SrLa8Zr7N16 in P-1, (11-3) surface / r2SCAN / E<sub>vac</sub> − E<sub>F</sub>: 1.56 eV
Ba3GaSb in C2/m / r2SCAN+rVV10 / total DOS at the Fermi energy calculated with SOC: 0.18 per eV per atom
Ni<sub>2</sub>RhPdSi<sub>2</sub> in P4mm / r2SCAN / imaginary part of the interband dielectric function at 0.5 eV: 10 / imaginary part of the interband dielectric function at 0.75 eV: 14 / imaginary part of the interband dielectric function at 1 eV: 18 / imaginary part of the interband dielectric function at 1.25 eV: 16 / imaginary part of the interband dielectric function at 1.5 eV: 21 / imaginary part of the interband dielectric function at 2 eV: 22
ferroelectric LiNbO3 in R3c, +6.75% shear strain between [0001] and [11-20] / HSE06 / computed lowest direct bandgap: 5.043 eV / elastic strain energy: 9.386 meV per atom / tangential stress: 4.426 GPa [measured: unstrained LiNbO3 (R3c): smallest direct gap 3.8 eV (single crystal, optical absorption)]
Ba<sub>3</sub>LaRh<sub>2</sub>O<sub>9</sub> in P-3m1 / HSE06 / max abs(m) in Rh atomic spheres: 0.88 μ_B / max abs(m) in O atomic spheres: 0.22 μ_B
PtGeO<sub>4</sub> in Cmmm / r2SCAN / mass per unit volume: 9.07 g/cm^3
Zn5SSe2Te2 in Cm, (010) surface, 4.1 Å film / SOGGA (remark: doubtful: it includes the strain energy of another functional's geometry) / surface energy: 0.30 J/m2
Sc<sub>4</sub>RhSb in P2<sub>1</sub>/m / r2SCAN / total DOS at the Fermi energy calculated with SOC: 0.72 per eV per atom
MgC<sub>2</sub>S<sub>2</sub>O<sub>6</sub>F<sub>6</sub> (magnesium trifluoromethanesulfonate) in R-3 / r2SCAN+rVV10 / principal EFG component V<sub>zz</sub> at the Mg site: -0.183 ×10²¹ V/m² / asymmetry parameter of the electric field gradient at Mg: 0.00 / magnitude of the Mg quadrupole coupling constant: 0.879 MHz / highest ν<sub>NQR</sub>(Mg): 0.264 MHz / principal EFG component V<sub>zz</sub> at the C site: -3.10 ×10²¹ V/m² / asymmetry parameter of the electric field gradient at C: 0.00
KSrTiBr6 in Cc / r2SCAN+U+rVV10 / distance to the convex hull: 37 meV per atom / mass per unit volume: 3.93 g/cm^3
MoMn2Pt in P4/mmm / PET-OMat-S (machine-learned potential) / lowest ω<sub>opt</sub>(Γ) (< 0 if imaginary): 110.2 1/cm
FePt3Cu in C2/c / r2SCAN / principal EFG component V<sub>zz</sub> at the Fe site: -2.44 ×10²¹ V/m² / principal EFG component V<sub>zz</sub> at the Cu site: -2.02 ×10²¹ V/m² / asymmetry parameter of the electric field gradient at Cu: 0.17 / magnitude of the Cu quadrupole coupling constant: 10.8 MHz / highest ν<sub>NQR</sub>(Cu): 5.40 MHz
LaIn<sub>4</sub>SnS<sub>8</sub> in R3m / r2SCAN+rVV10 / average Bader volume per La atom: 22.1 Å³ / average Bader volume per In atom: 18.3 Å³ / average Bader volume per Sn atom: 29.2 Å³ / average Bader volume per S atom: 29.9 Å³
Al2TaC2 in Immm, at 3 GPa / HISS / mean atomic volume: 11.5 Å³/atom
La<sub>2</sub>AuZn<sub>3</sub> in Pmm2 / r2SCAN / mean atoms-in-molecules (AIM) charge on La: 1.45 e / mean atoms-in-molecules (AIM) charge on Au: -1.31 e / mean atoms-in-molecules (AIM) charge on Zn: -0.53 e
Ca<sub>3</sub>ReH<sub>7</sub> in P6<sub>3</sub>/mmc / r2SCAN / ab-plane hole mass: 21 m_e / effective hole mass along the crystallographic c axis: 1.2 m_e